Simulation summary

According to r²SCAN, an arsenic interstitial defect in Pt₃NiSi₄ (P2₁/m) (remark: with one Si atom pushed out of its site) has an excess volume of the cell with one added As atom over the pristine cell of 21.9 Å³.